compound  space group  theory  remark  result
InSiPS2  P222  r²SCAN+rVV10  -  unit cell volume (Z = 16) 1962 Å³
Ni3CdN  Pm-3m  r²SCAN  -  unit cell volume (5 atoms) 55.60 Å³
rutile ruthenium dioxide  -  MACE-MPA-0 (machine-learned potential)  -  unit cell volume (Z = 2) 65.84 Å³
rubidium strontium fluoride (RbSrF3)  R-3  HSE06  -  unit cell volume (hexagonal axes, Z = 6) 665.1 Å³; volume per atom 22.17 Å³
CsInVCl6  P312  GGA-PBEsol  not the ground state  unit cell volume 281.5 Å³; number of formula units Z 1; volume per atom 31.27 Å³
Sc4GeS3  I4/mmm  r²SCAN  -  unit cell volume (16 atoms) 296.6 Å³
intermetallic HfNb2Re  Immm  r²SCAN  -  unit cell volume 142.5 Å³; number of atoms in the cell 8
cadmium zinc selenide CdZnSe2  P3m1  CHGNet 0.3.0+D3(BJ) (machine-learned potential)  -  unit cell volume 101.9 Å³; number of atoms in the cell 4
sodium silver aluminum sulfide NaAgAl2S4  I-4  LDA  -  unit cell volume 335.3 Å³; number of atoms in the cell 16
Zr3TiC2Ga2  P3m1  HISS+SOC  -  unit cell volume 127.6 Å³; number of atoms in the cell 8
potassium sodium titanium sulfide KNa3TiS4  P-43m  HSE06  -  unit cell volume (9 atoms) 290.7 Å³; volume per atom 32.30 Å³
intermetallic Ba4Mg  I4/m  PET-OMat-S (machine-learned potential)  -  unit cell volume 553.0 Å³; number of formula units Z 2; volume per atom 55.30 Å³
niobium tantalum carbide NbTa2C2  R-3m  r²SCAN  -  unit cell volume (hexagonal axes, 15 atoms) 192.1 Å³
ZnIrBr6  R-3  PET-OMAD-S (machine-learned potential)  -  unit cell volume (hexagonal axes, 24 atoms) 577.4 Å³; volume per atom 24.06 Å³
ZrGeO4  Cmmm  AM05  -  unit cell volume 135.8 Å³; number of atoms in the cell 12; volume per atom 11.32 Å³
B4NP3  P-43m  SevenNet-l3i5 (machine-learned potential)  -  unit cell volume (Z = 1) 81.41 Å³; volume per atom 10.18 Å³